With r²SCAN, we obtain for Co3NiSi8 (Pm-3m) a mean energy for a set of vacant lattice sites of 1.98 eV.
Calculations on copper with r²SCAN yield a mean energy for a set of vacant lattice sites of 1.16 eV.
With r²SCAN, we obtain for LaAu2Si2 (I4/mmm, no. 139) a mean energy for a set of vacant lattice sites of 1.14 eV.
With r²SCAN, we obtain for GdGaGe (P3m1) a mean energy for a set of vacant lattice sites of 0.68 eV.
Calculations on Hf2PdAl3 (P6_3/mmc, no. 194) with r²SCAN yield a mean energy for a set of vacant lattice sites of 2.21 eV.
Calculations on Sc4Fe4Ge7 (I4/mmm, no. 139) with r²SCAN yield a mean energy for a set of vacant lattice sites of 1.15 eV.
Calculations on TmMnGe (P-62m) with r²SCAN yield a mean energy for a set of vacant lattice sites of 1.31 eV.
With r²SCAN, we obtain for Mo2Si (I4/mcm) a mean energy for a set of vacant lattice sites of 2.10 eV.